Within DD-RSH-CAM, tin niobate in C2/c is found to have a theoretical minimum direct band gap of 2.998 eV.

Ta<sub>2</sub>PtAl<sub>3</sub> in P6<sub>3</sub>/mmc was studied in EAM (force field) (remark: doubtful: it relaxed to a cell whose proportions differ from the given one's by over 8%; without LO-TO splitting), where its ω<sub>max</sub>(Γ) equals 426 cm⁻¹.